Within r²SCAN with HSE06 band edges, La2Ni3 on Si(110) (remark: this method failed its lab check) is found to have an electron barrier height of 0.29 eV and a hole barrier height of 0.82 eV.
Experiment gives NbC (Fm-3m) a thermal conductivity of 14.2 W/(m K) (298 K). rock-salt NbC (Fm-3m) (at 300 K) was studied in r²SCAN (remark: metallic, and in good metals electrons carry most of the heat; the lattice part leaves out scattering by electrons, so may be too high), where its κel at room temperature from the Wiedemann–Franz relation equals 31 W/m-K, its lattice thermal conductivity κL equals 230 W/m-K, its κL (isotopically pure) equals 230 W/m-K, its lattice contribution to the thermal conductivity with 100 nm grains equals 68 W/m-K, its lattice contribution to the thermal diffusivity equals 83 mm²/s, its volumetric heat capacity at constant volume equals 2.75 MJ/(m³ K) and its mode-heat-capacity-weighted average anharmonic linewidth as a percentage of frequency equals 0.15.
CuAsF5 (C2/c, #15) was studied in r²SCAN+U+rVV10, where its max. atomic-sphere spin moment ms equals 0.79 μ_B, its average spin splitting in the highest 1 eV of occupied states equals 0.037 eV, its average spin splitting in the lowest 1 eV of unoccupied states equals 0.006 eV and its energy change from the most favourable altermagnetic order to the most favourable competing order equals 0.0 meV per magnetic atom.
Zr2Rh3In2 intermetallic (R-3m, #166) was studied in r²SCAN, where its interband imaginary permittivity ε″ at 3 eV equals 14 and its interband imaginary permittivity ε″ at 5 eV equals 12.
ruthenium iridium silicide (Ru2IrSi3) (P4/mmm, #123) was studied in GGA-PBEsol, where its min. optical phonon freq. at Γ (imag. as negative) equals 84.70 1/cm.
indium cadmium gallium fluoride (InCdGaF6) (P312, #149) was studied in PET-MAD-S 1.6 (machine-learned potential), where its min. optical phonon freq. at Γ (imag. as negative) equals 50.58 1/cm.
Within r²SCAN+SOC, holes in Mo3Se4S2 (P3m1, #156) (remark: The undoped crystal's own electrons and holes change the coefficient by 10 μV/K or more up to 10¹⁸ per cm³ at 600 K and up to 10¹⁹ at 900 K, and the second set's often at heavier doping and lower temperature too. Those values, of which some even have their sign reversed, hang on the gap, and on giving electrons and holes the same relaxation time. r2SCAN usually makes a gap too narrow. HSE06 gives these bands a gap of 0.83 eV) is found to have a max. power factor/τ (Seebeck magnitude ≥ 100 μV/K, T = 300 K) of 6.1 ×10¹⁰ W/(m K² s).
Within r²SCAN+D3(BJ)-ATM+SOC, a neutral Nb vacancy (site 1 of 4) in Nb4MoCN4 (P3m1, #156) (simulation box of 40 atoms) is found to have an average DOS within approximately ±0.4 eV of the Fermi level of 0.175 states/eV per atom.